Calculated properties

| formula | symmetry | functional | result |
|---|---|---|---|
| Nb4C3P | P63/mmc | r²SCAN | energy above hull 20 meV/atom; cohesive energy 7.25 eV/atom; states at Fermi level 0.24 per eV per atom; unenhanced Sommerfeld coefficient 4.56 mJ/(mol K²); density 7.35 g/cm³ |
| Cu₅ZnGa₂ | #139 | r²SCAN | energy above hull 61 meV/atom; cohesive energy 3.39 eV/atom; states at Fermi level 0.24 per eV per atom; unenhanced Sommerfeld coefficient 4.48 mJ/(mol K²); density 8.66 g/cm³ |
| InSn2S4 | Cmmm | r²SCAN | energy above hull 58 meV/atom; cohesive energy 3.49 eV/atom; states at Fermi level 0.26 per eV per atom; unenhanced Sommerfeld coefficient 4.20 mJ/(mol K²); density 4.71 g/cm³; formation energy with spin-orbit coupling -0.523 eV/atom |
| La₇MnBr₁₂ | #2 | r2SCAN+rVV10 | energy above hull 59 meV/atom; cohesive energy 4.36 eV/atom; states at Fermi level 0.20 per eV per atom; unenhanced Sommerfeld coefficient 9.4 mJ/(mol K²); density 4.64 g/cm³ |